With r2SCAN, we obtain for La5ScMg4 (P4/mmm) a volume magnetization μ_0M of 0.005 T and a P(E_F) of 14 %.

With r²SCAN+U, we obtain for FeAuF6 (R-3) a volume magnetization μ_0M of 0.32 T.